Calculated properties

crystal & symmetry & theory & DOS at the Fermi level [per eV per atom] \\
\hline
Ni14SiP & P4/mmm & r2SCAN meta-GGA & 1.27 \\
SmZn5 & P6/mmm & r2SCAN meta-GGA & 0.31 \\
tetragonal Ag₆InGa & P4/mmm & r2SCAN meta-GGA & 0.28 \\
Y2NiAu & Amm2 & r2SCAN meta-GGA & 0.59 \\
monoclinic Ba₂Au₂P & C2/m & r2SCAN+rVV10 & 0.47 \\
orthorhombic VFe₁₄Ge & Cmmm & r2SCAN meta-GGA & 0.56 \\
monoclinic La₆Ru₂In & C2/m & r2SCAN meta-GGA & 0.92 \\
tetragonal YCu₄Si₃ & P4/mmm & r2SCAN meta-GGA & 0.29 \\
trigonal SrCaAu₂Bi₂ & P3̄m1 & r2SCAN+rVV10 & 0.062 \\
orthorhombic WFeCo & Imma & r2SCAN meta-GGA & 1.11 \\
orthorhombic CrFe₂Rh₅ & Pbam & r2SCAN meta-GGA & 0.88 \\
tetragonal Sr₂NiPd₄Sb₃ & P4̄m2 & r2SCAN meta-GGA & 0.51 \\